Simulation summary

RbSb [P2$_{1}$2$_{1}$2$_{1}$] (on the r2SCAN+rVV10 structure) was studied in r2SCAN+rVV10 with independent particles and HSE06's gap, where absorption reaches 1 per μm, where its calculated optical bandgap equals 1.15 eV. When RbSb (P212121) is measured, the band gap is 0.88 eV.